MgHfTa (space group Cmme) by r2SCAN => unscreened Drude plasma frequency ħω_p 4.46 eV, minimum unscreened plasma energy over polarizations 2.50 eV, lowest volume plasmon energy E$_{p}$ 18.24 eV, negative of the ratio of the real to the imaginary part of the permittivity at 633 nm 0.35, fraction of incident sunlight absorbed by an opaque specimen 34 %, visible light transmission (VLT) through a 10 nm film 24 %
V$_{5}$MgO$_{12}$ (space group C2), uniaxial strain ε = -1% along [100] by HSE06 => average volume per atom 13.5 Å³ per atom
cubic GaAs(110) with a rhombohedral CuCrO$_{2}$(01-12) overlayer by r2SCAN+rVV10 with HSE06 band edges => band offset VBM(CuCrO$_{2}$) − VBM(GaAs) -1.02 eV, band offset CBM(CuCrO$_{2}$) − CBM(GaAs) 0.94 eV
Na2Te (space group Fm-3m) by PET-MAD (a learned potential that was trained on r2SCAN), at its own relaxed structure and not DFT's => formation energy per atom -1.14 eV/atom [experiment: formation enthalpy -351.3 kJ/mol (298 K)]
AgBi3O6 (space group P2/m) by r2SCANh => average volume per atom 15.2 Å³ per atom
NiRuW$_{2}$ (space group P4/mmm) by PET-OMat-S (machine-learned potential) => minimum optical phonon frequency ω$_{min}$ at the Γ point (imaginary modes negative) 101.7 cm⁻¹
Rb3Nb2AsSe11 (space group Cc), on the r2SCAN+rVV10 structure by G₀W₀@HSE06 => computed bandgap 2.58 eV
TcMg$_{3}$N$_{4}$ (space group P-1) by r2SCAN => density 4.67 g/cm3, E$_{coh}$ 4.49 eV/atom, DOS at E$_{F}$ 0.124 per eV per atom